DFT results

Li2ScAl (space group I4/mmm); DFT-r2SCAN; energy of formation -0.04 eV per atom
Tl2CdThSe4 (space group P2/m); DFT-r2SCAN; energy of formation -1.11 eV per atom
Rb2Pd (space group Fm-3m); DFT-PBE; energy of formation 0.10 eV per atom
Sr2Pd2GeP (space group P-6m2); DFT-PBEsol; energy of formation -0.86 eV per atom
Hf2Ru3Sb2 (space group R3m); DFT-PBE; energy of formation -0.56 eV per atom
Ta2Te (space group P4/nmm); optB86b-vdW; energy of formation -0.20 eV per atom
ordered Sb2Se1.5Te1.5, ultrathin sheet; DFT-r2SCAN; energy of formation -0.20 eV per atom
Nb2SSeTe2 (space group P3m1); DFT-r2SCAN (remark: doubtful: it includes the strain energy of another functional's geometry); energy of formation -0.81 eV per atom
TaMoS4 (space group P3m1); r2SCAN+rVV10; energy of formation -1.07 eV per atom
Pd6TeSe5 (space group R32); AM05 (remark: doubtful: it includes the strain energy of another functional's geometry); energy of formation -0.29 eV per atom
Ba2Nb5O9 (space group P4/mmm); DFT-r2SCAN; energy of formation -2.83 eV per atom
CeRu3B2 (space group P6/mmm); DFT-r2SCAN; energy of formation -0.54 eV per atom
ordered Mg0.5Cd0.5Se (space group R-3m); DFT-PBEsol; energy of formation -0.84 eV per atom
ordered FeTe1.5Se0.5 (space group R-3); DFT-r2SCAN; energy of formation -0.05 eV per atom
Y2Al2C3 (space group R-3m); r2SCAN+D3; energy of formation -0.51 eV per atom
TaNbCo4In2 (space group P4/mmm); DFT-r2SCAN; energy of formation -0.10 eV per atom
MoPdSi2 (space group P4/mmm); DFT-PBEsol; energy of formation -0.36 eV per atom
barium tellurite (space group P2_1/m); HSEsol; energy of formation -2.01 eV per atom
La3CuSiS7 (space group P6_3); r2SCANh; energy of formation -1.96 eV per atom
LiNi(SO4)(OH) (space group P-1); r2SCAN+U; energy of formation -1.66 eV per atom
Tl4Hg3O4 (space group P2/m); r2SCAN+rVV10; energy of formation -0.56 eV per atom
BaLi3 (space group Fm-3m); DFT-PBEsol; energy of formation 0.12 eV per atom
VMoCo3Ni (space group C2); revPBE (remark: doubtful); energy of formation -0.02 eV per atom
Mn3Fe2Si3 (space group P6_3/mcm); DFT-r2SCAN; energy of formation -0.37 eV per atom